Calculated properties

Sn2SiSe3S in Cm, Cm order with 33% unlike pairs by MACE-MPA-0 (machine-learned potential) → energy relative to the Cm order with 56% unlike pairs -10.92 meV/atom